{"formula": "ScGaAl₂N₄ (scandium gallium aluminum nitride)", "sg": "P4̄2m", "xc": "DFT (PBEsol)", "volume of the unit cell [Å³]": 92.87, "number of formula units Z": 1, "volume per atom [Å³]": 11.61}
{"formula": "zinc-blende ZnSe", "sg": "F4̄3m", "xc": "optB86b-vdW", "unit cell volume (Z = 4) [Å³]": 184.2, "volume per atom [Å³]": 23.03}
{"formula": "Ba₄SnGeBi₄", "sg": "Cm", "xc": "GAM", "unit cell volume [Å³]": 847.4, "number of atoms in the cell": 20, "volume per atom [Å³]": 42.37}
{"formula": "Cu₃AsS₄", "sg": "I4̄2m", "xc": "PET-OMAD-S (machine-learned potential)", "unit-cell volume (16 atoms) [Å³]": 284.4}
{"formula": "Ag-Co-Sn compound AgCo₂Sn₄", "sg": "R3̄m", "xc": "r2SCAN meta-GGA", "volume of the conventional unit cell (hexagonal axes) [Å³]": 410.8, "number of formula units Z": 3, "volume per atom [Å³]": 19.56}
{"formula": "YZn₂Ga₆P₈ (yttrium zinc gallium phosphide)", "sg": "R3̄m", "xc": "r2SCAN meta-GGA", "unit cell volume (hexagonal axes) [Å³]": 1030, "number of formula units Z": 3}
{"formula": "KNpF₅ (potassium neptunium fluoride)", "sg": "C2/c", "xc": "r2SCAN+U", "unit cell volume [Å³]": 626.6, "number of atoms in the cell": 28}
{"formula": "LuZn₂SbO₆", "sg": "R3", "xc": "r2SCAN meta-GGA", "unit cell volume (hexagonal axes) [Å³]": 349.5, "number of formula units Z": 3}